half-Heusler LiZnAs was studied in PET-OMat-S (machine-learned potential), where its conventional cell volume equals 212.0 Å³ and its number of formula units Z equals 4.
Ta5VPd4 intermetallic (Cmmm) was studied in r²SCAN+SOC, where its volume of the unit cell equals 324.6 Å³ and its number of formula units Z equals 2.
Within PBE, tetragonal BaTiO3 (P4mm) is found to have a cell volume V (Z = 1) of 67.14 Å³.
In3Ga2AlP6 (Pmm2) was studied in PET-OMat-S (machine-learned potential), where its unit cell volume (12 atoms) equals 282.1 Å³ and its volume per atom equals 23.51 Å³.
Within WC, TaAu4 intermetallic (I4/m) is found to have a volume of the conventional unit cell of 170.3 Å³, a number of atoms in the cell of 10 and a volume per atom of 17.04 Å³.
Mn3AuZn2 intermetallic (Cmmm) was studied in r²SCAN, where its volume of the conventional unit cell (12 atoms) equals 180.3 Å³ and its volume per atom equals 15.03 Å³.
Within MACE-MPA-0 (machine-learned potential), Ge1 Pt1 S1 (Pca21) is found to have a unit cell volume of 209.8 Å³ and a number of formula units Z of 4.
Hg2 S1 Se1 (P-4m2) was studied in PET-OMAD-S (machine-learned potential), where its unit cell volume equals 108.1 Å³ and its number of formula units Z equals 1.
ZrTa2N (P4/nmm) was studied in PBEsol, where its cell volume V (Z = 2) equals 120.6 Å³.
Within r²SCAN, hexagonal GeSb2Te4 is found to have a conventional cell volume (hexagonal axes, Z = 3) of 672.8 Å³.
C2 Si1 Sn1 (P63mc) was studied in PBE+D3(BJ), where its unit cell volume equals 106.3 Å³ and its number of formula units Z equals 2.
Within HSE06, V8Pt intermetallic (I4/mmm) is found to have a cell volume V (Z = 2) of 237.0 Å³.
Within LDA, the titanium tantalum gallium carbide Ti3TaGa2C2 (P3m1) is found to have a volume of the unit cell (8 atoms) of 105.2 Å³.
Cu1 Hg1 Li1 S4 Sn1 (I-4) was studied in HSE06, where its volume of the unit cell (16 atoms) equals 354.6 Å³ and its volume per atom equals 22.16 Å³.
Ag2 Cu1 Sb1 Te4 (Cmmm) was studied in r²SCAN, where its unit cell volume equals 401.4 Å³ and its number of atoms in the cell equals 16.
InSbTe3 (P-1) was studied in PBE+D3(BJ), where its unit cell volume (10 atoms) equals 307.3 Å³ and its volume per atom equals 30.73 Å³.
Li2CuGaP2 (I-42d) was studied in r²SCAN, where its cell volume V (24 atoms) equals 357.1 Å³.
Within r²SCAN, TiRh2P12 (C2/c) is found to have a unit cell volume (Z = 4) of 947.4 Å³.
the strontium platinum antimonide SrPt4Sb6 (C2/c) was studied in r²SCAN, where its conventional cell volume equals 1080 Å³ and its number of formula units Z equals 4.
Within r²SCAN, LuAgSn intermetallic (P63mc) is found to have a unit cell volume (6 atoms) of 136.7 Å³.
the tantalum tungsten selenide TaWSe5 (C2/c) was studied in PET-OMAD-S (machine-learned potential), where its unit cell volume (28 atoms) equals 688.2 Å³.
the strontium zirconium titanium oxide Sr2ZrTiO6 (P4/mmm) was studied in PBE, where its conventional cell volume (10 atoms) equals 134.3 Å³.
Within r²SCANh, the scandium ruthenium carbide Sc3RuC4 (Immm) is found to have a volume of the conventional unit cell (Z = 2) of 183.0 Å³.
the potassium zinc zirconium oxide K2ZnZrO4 (F-43m) was studied in SevenNet-0 (machine-learned potential), where its cell volume V (32 atoms) equals 724.4 Å³.